r²SCAN predicts that tetragonal NbAuGa₂ [P4/mmm, #123] has a lightness in the CIE L*a*b* color space of 74, a redness (a*) of 0.00, a b* value of 0.00 and a C*ab of 0.00.